Computed values

| Crystal | Space group | Functional | Result |
|---|---|---|---|
| tetragonal Ti<sub>4</sub>RuZn<sub>3</sub> | P4/mmm | DFT (r2SCAN) | D(E<sub>F</sub>) 0.33 per eV per atom |
| triclinic C<sub>21</sub>H<sub>15</sub>ClO<sub>2</sub>S | P-1 | r2SCAN+rVV10 | ΔE<sub>hull</sub> 226 meV/atom; E<sub>coh</sub> per atom 5.23 eV per atom; density 1.52 g/cm3 |